Calculated properties

When CoNdSi₃ (I4mm) is calculated with HSE06 hybrid DFT (remark: other calculations of this phase find no net moment), the magnetic moment per formula unit is 3.01 μB.

We ran HSE06 hybrid DFT on La3AcAl4O12 (I4/mmm) and found that its magnetic moment per formula unit is 0.00 μB.

When LiGd2TaO6 (P21/c) is calculated with DFT (PBE), the magnetic moment per formula unit is 0.00 μB.

We ran PBEsol+SOC on GaInZnCu₄Mn (P4/mmm) (remark: another spin order may be lower) and found that its magnetic moment per formula unit is 3.35 μB.

When VTe₂ (R3m) is calculated with r²SCAN+D3(BJ)+SOC (remark: other calculations of this phase find no net moment), the magnetic moment per formula unit is 1.02 μB.

We ran r2SCAN meta-GGA on Ta₁₃O₃₃ (C2/m) (remark: the magnetic order is undecided) and found that its magnetic moment per formula unit is 1.00 μB.

We ran r²SCAN+rVV10 on MoVS₄F (P1) (remark: the magnetic order is undecided) and found that its magnetic moment per formula unit is 1.17 μB.

When CrSiO₄H (Pm) is calculated with r2SCAN meta-GGA, the magnetic moment per formula unit is 0.00 μB.

We ran r2SCAN meta-GGA on PtSm₂BaO₅ (P4/mbm) (remark: 4f moments left out) and found that its magnetic moment per formula unit is 0.00 μB.

When NiCrBaAs₂ (I4̄m2) is calculated with DFT-LDA, the magnetic moment per formula unit is 1.87 μB.

We ran r²SCAN+U on V₃CaO₇ (Pnma) (remark: the magnetic order is undecided) and found that its magnetic moment per formula unit is 0.00 μB.

We ran r2SCAN meta-GGA on BaAlGe (P-6m2) and found that its magnetic moment per formula unit is 0.00 μB.

We ran r2SCAN meta-GGA on Sr2ScNbO6 (P21/c) and found that its magnetic moment per formula unit is 0.00 μB.

When Zn₂Te (Fm3̄m) is calculated with r²SCAN+rVV10, the magnetic moment per formula unit is 0.00 μB.

We ran r²SCAN+rVV10 on SnCsCl₃ (R3c) and found that its magnetic moment per formula unit is 0.00 μB.

We ran r²SCAN+U on FeMgY₂O₆ (P2₁/c) and found that its magnetic moment per formula unit is 0.00 μB.

We ran DFT (PBE) on RbMnSb (P4/nmm) and found that its magnetic moment per formula unit is 0.00 μB.

When MnFeCd (Pnma) is calculated with HSE06 hybrid DFT (remark: another spin order may be lower), the magnetic moment per formula unit is 7.31 μB.

We ran r²SCAN+rVV10 on MoBiO₄ (P2₁/c) and found that its magnetic moment per formula unit is 1.00 μB.

When Cr₂Ti₄CN (P3̄m1) is calculated with PW91 (remark: another spin order may be lower), the magnetic moment per formula unit is 4.17 μB.

We ran r²SCAN+rVV10 on Cd₃Ag₅ (Cmmm) and found that its magnetic moment per formula unit is 0.00 μB.

We ran r2SCAN meta-GGA on SnMn₄Y₂Si₃ (Amm2) (remark: another spin order may be lower) and found that its magnetic moment per formula unit is 9.34 μB.

We ran r²SCAN+rVV10 on RuMn₃TiP₄ (P1̄) and found that its magnetic moment per formula unit is 0.00 μB.

When Tb2O3 (P63/mmc) is calculated with r2SCAN meta-GGA (remark: 4f moments left out), the magnetic moment per formula unit is 0.00 μB.